DFT results

TiMoRu₂N₂ [P4mm] | DFT (LDA) | conventional cell volume (6 atoms): 68.84 Å³ | volume per atom: 11.47 Å³
Rh₄NiPdZn₆ [I4/mmm] | DFT-r2SCAN | conventional cell volume (Z = 2): 316.8 Å³ | volume per atom: 13.20 Å³
BaSrZnSi [R3m] | PET-OMat-S (machine-learned potential) | conventional cell volume (hexagonal axes): 419.0 Å³ | number of atoms in the cell: 12
Zr₂MnVPt₄ [Cmmm] | DFT-PBEsol (remark: doubtful) | conventional cell volume (16 atoms): 251.2 Å³
ScAlAs₂S₈ [P4̄] | DFT (LDA) | conventional cell volume: 272.8 Å³ | number of formula units Z: 1
K₃Rb₃H₄Cl₂ [C2] | vdW-DF2 | conventional cell volume: 691.6 Å³ | number of atoms in the cell: 24
GaAl₂PAs₂ [Cm] | BLYP+D3 | conventional cell volume (12 atoms): 277.7 Å³
V₂CrAl [P4₂/mmc] | PET-OMat-S (machine-learned potential) | conventional cell volume: 106.2 Å³ | number of atoms in the cell: 8
Pt₃CuAl₈ [R3̄m] | DFT (LDA) | conventional cell volume (hexagonal axes): 589.3 Å³ | number of atoms in the cell: 36 | volume per atom: 16.37 Å³
B2 SbIn | SevenNet-0 (machine-learned potential) | conventional cell volume (Z = 1): 54.42 Å³
La₆Co₂Bi [Immm] | DFT-r2SCAN | conventional cell volume: 1085 Å³ | number of formula units Z: 4
Sc2Mn2Ni3Rh [Fmmm] | DFT-r2SCAN | conventional cell volume (32 atoms): 455.8 Å³
TiHfSi2 [Pmmm] | SCAN | conventional cell volume: 63.50 Å³ | number of formula units Z: 1
Mn2CoPtNi12 [I4/mmm] | PET-OMat-S (machine-learned potential) | conventional cell volume (Z = 2): 365.2 Å³
V3IrO8 [P2/m] | PET-OMat-S (machine-learned potential) (remark: doubtful: it relaxed to a cell whose proportions differ from the given one's by over 8%) | conventional cell volume (Z = 1): 126.3 Å³ | volume per atom: 10.53 Å³
beta-TiPt | DFT-r2SCAN | conventional cell volume (Z = 1): 31.66 Å³